compound  space group  theory  remark  result
orthorhombic AuPd2As  Cmcm  r2SCAN  -  unit-cell volume (16 atoms) 259.7 Å³
monoclinic Ni6Mn3CrNb2  C2/m  r2SCAN  doubtful  unit-cell volume (Z = 2) 303.2 Å³